Calculated properties

PET-OMAD-S (machine-learned potential) gives MgYAu₂ in #194 a cell volume V (8 atoms) of 163.9 Å³.
r2SCAN+rVV10 gives SbSe in #164 a cell volume V (12 atoms) of 337.3 Å³ and a volume per atom of 28.11 Å³.
PET-MAD-S 1.6 (machine-learned potential) gives Ta₂NbN₃ in #190 a cell volume V of 137.9 Å³ and a number of atoms in the cell of 12.
DFT (r2SCAN) predicts that BiAlO₃ in #167 has a cell volume V (hexagonal axes, Z = 6) of 322.4 Å³.
hybrid DFT (HSE06) predicts that ZnGeTe in P3m1 has a cell volume V (Z = 1) of 69.00 Å³.
PET-MAD-S 1.6+D3(BJ) (machine-learned potential) gives CuAgSiSSe₂ in #4 a cell volume V of 250.6 Å³ and a number of atoms in the cell of 12.
DFT (r2SCAN) gives YMnSe₃ in #62 a cell volume V of 430.4 Å³, a number of atoms in the cell of 20 and a volume per atom of 21.52 Å³.
PET-OMat-S (machine-learned potential) predicts that Hf₂TiC₂ in #12 has a cell volume V (20 atoms) of 281.9 Å³ and a volume per atom of 14.10 Å³.
rVV10 predicts that MoTiSe₄ in #187 has a cell volume V (6 atoms) of 132.2 Å³.
DFT (r2SCAN) gives TaWO₆ in #225 a cell volume V (32 atoms) of 459.8 Å³ and a volume per atom of 14.37 Å³.
DFT (r2SCAN) predicts that ScTi₄N₄ in #12 has a cell volume V (Z = 4) of 393.1 Å³.
r2SCAN+rVV10 predicts that β-MgMoO4 in C2/m has a cell volume V of 635.0 Å³ and a number of atoms in the cell of 48.
DFT-PBEsol gives IrRh7 in Fm-3m a cell volume V (Z = 4) of 434.2 Å³.
vdW-DF-cx predicts that Hg3SeS2 in C2 has a cell volume V (12 atoms) of 289.4 Å³.
r2SCAN+D3(BJ) gives C₄H₈N₁₀S₈ in #2 a cell volume V (30 atoms) of 404.8 Å³.
DFT-PBEsol gives TaInO₂ in #187 a cell volume V (Z = 1) of 54.61 Å³.